Q: What does DFT (r2SCAN) give for Be<sub>Al</sub>-C<sub>N</sub> in AlN?
A: The lowest energy found at a separation of 3.08 Å relative to the nearest-neighbor pair (charge state -2) is -0.16 eV, the lowest energy found at a separation of 3.64 Å relative to the nearest-neighbor pair (charge state -2) is -0.36 eV and the lowest energy found at a separation of 4.37 Å relative to the nearest-neighbor pair (charge state -2) is -0.45 eV.

Q: What does DFT (r2SCAN) give for C on O's site next to Y on Hf's site in monoclinic HfO2 [P21/c]?
A: The lowest energy found at a separation of 4.6 Å relative to the nearest-neighbor pair (charge state -3) is -0.51 eV and the lowest energy found at a separation of 4.92 Å relative to the nearest-neighbor pair (charge state -3) is -0.65 eV.

Q: What does DFT (r2SCAN) give for Mo on W's site next to a vacancy of Se in 2H-WSe2 [P63/mmc]?
A: The lowest energy found at a separation of 4.14 Å relative to the nearest-neighbor pair (charge state 0) is -0.01 eV, the lowest energy found at a separation of 4.81 Å relative to the nearest-neighbor pair (charge state 0) is -0.03 eV and the lowest energy found at a separation of 5.28 Å relative to the nearest-neighbor pair (charge state 0) is -0.05 eV.

Q: What does DFT (r2SCAN) give for As on Si's site next to Zn on Si's site in diamond cubic Si [Fd-3m]?
A: The lowest energy found at a separation of 3.85 Å relative to the nearest-neighbor pair (charge state -1) is 0.63 eV, the lowest energy found at a separation of 4.52 Å relative to the nearest-neighbor pair (charge state -1) is 0.74 eV and the lowest energy found at a separation of 5.45 Å relative to the nearest-neighbor pair (charge state -1) is 0.81 eV.

Q: What does DFT (r2SCAN) give for Li<sub>Ga</sub>-Sc<sub>Ga</sub> in GaN?
A: The lowest energy found at a separation of 4.5 Å relative to the nearest-neighbor pair (charge state -2) is 0.05 eV.

Task: estimate the DFT (r2SCAN) result for Be<sub>Ga</sub>-Zn<sub>Ga</sub> in GaSb.
Answer: lowest energy found at a separation of 6.13 Å relative to the nearest-neighbor pair (charge state -2) -0.07 eV

Task: estimate the DFT (r2SCAN) result for Li<sub>Mg</sub>-Na<sub>Mg</sub> in MgO.
Answer: lowest energy found at a separation of 4.21 Å relative to the nearest-neighbor pair (charge state -2) -0.04 eV

Task: estimate the DFT (r2SCAN) result for v<sub>Zn</sub>-v<sub>Zn</sub> in InGaZnO<sub>4</sub> [P2/m, no. 10] (chemically ordered alloy) (remark: v_Zn–v_Zn(-4) may not be converged; v_Zn–v_Zn can rearrange into a lower defect).
Answer: lowest energy found at a separation of 4.61 Å relative to the nearest-neighbor pair (charge state -4) -0.10 eV and lowest energy found at a separation of 4.68 Å relative to the nearest-neighbor pair (charge state -4) 0.02 eV

Q: What does DFT (r2SCAN) give for Mg<sub>Al</sub>-Mg<sub>Al</sub> in corundum (Al<sub>2</sub>O<sub>3</sub>)?
A: The lowest energy found at a separation of 3.85 Å relative to the nearest-neighbor pair (charge state -2) is -0.19 eV.

Task: estimate the DFT (r2SCAN) result for Zn on Ga's site next to a vacancy of Ga in zinc-blende GaP [F-43m] (remark: Zn_Ga–v_Ga can rearrange into a lower defect).
Answer: lowest energy found at a separation of 5.45 Å relative to the nearest-neighbor pair (charge state -4) -0.32 eV

Q: What does DFT (r2SCAN) give for N on As's site next to N on As's site in zinc-blende GaAs [F-43m]?
A: The lowest energy found at a separation of 5.67 Å relative to the nearest-neighbor pair (charge state 0) is -0.22 eV.

Task: estimate the DFT (r2SCAN) result for Cd<sub>In</sub>-S<sub>P</sub> in InP.
Answer: lowest energy found at a separation of 4.9 Å relative to the nearest-neighbor pair (charge state 0) 0.28 eV

Q: What does DFT (r2SCAN) give for F<sub>S</sub>-Se<sub>S</sub> in 2H-MoS<sub>2</sub>?
A: The lowest energy found at a separation of 4.44 Å relative to the nearest-neighbor pair (charge state +1) is -0.02 eV and the lowest energy found at a separation of 4.77 Å relative to the nearest-neighbor pair (charge state +1) is 0.02 eV.